First-principles data

## BiSbAs2O8 in Pm
PBEsol results
unit cell volume: 176.6 Å³
number of atoms in the cell: 12

## WTiB in Cmcm
TM results
unit cell volume (Z = 4): 146.2 Å³